DFT results

Within r2SCAN+rVV10, InGaAs2 [I-42d] (at 600 K) is found to have a 50% thermal conductivity accumulation frequency of 38 cm⁻¹ and a 90% thermal conductivity accumulation frequency of 104 cm⁻¹.